tetragonal Hf2IrCuSn2 (space group I-42d, tetragonal) was studied in r2SCAN meta-GGA, where its net moment equals 0.00 μB/formula unit.
Gd4Ag15In5 (space group P3m1) was studied in r2SCAN meta-GGA (remark: the magnetic order is undecided), where its net moment equals 0.00 μB/formula unit.
monoclinic InTi3Se6 (space group Cm, monoclinic) was studied in r2SCAN+rVV10, where its net moment equals 0.00 μB/formula unit.
Within r2SCAN+rVV10, monoclinic AgAuAs2Te2 (space group Cc, monoclinic) is found to have a net moment of 0.00 μB/formula unit.
Within PBE+D2, rhombohedral RhCo (space group R-3m, rhombohedral) (remark: another spin order may be lower) is found to have a net moment of 2.26 μB/formula unit.
Within DFT (PBE), Mg5CuO6 (space group C2/m) (remark: other calculations of this phase find no net moment) is found to have a net moment of 1.00 μB/formula unit.
Within r2SCAN+rVV10, AgHg2InSe4 (space group I-42m) is found to have a net moment of 0.00 μB/formula unit.
Within r2SCAN meta-GGA, orthorhombic KNb8O14 (space group Pbam, orthorhombic) is found to have a net moment of 0.99 μB/formula unit.